crystal; space group; method; lowest direct exciton binding energy [eV]; first bright exciton energy E_X [eV]; refractive index at 589 nm including excitonic effects
monochlorosilane; Cmc2₁, #36; HSE06+BSE; 1.924; 5.061; 1.719